Computed values

CrHoO$_{4}$ [I4$_{1}$22, no. 98] / r2SCAN+U / elastic tensor component C$_{11}$ 245 GPa / elastic tensor component C$_{12}$ 66.7 GPa / elastic tensor component C$_{13}$ 94.5 GPa / elastic tensor component C$_{33}$ 331 GPa / elastic tensor component C$_{44}$ 53.1 GPa / elastic tensor component C$_{66}$ 18.6 GPa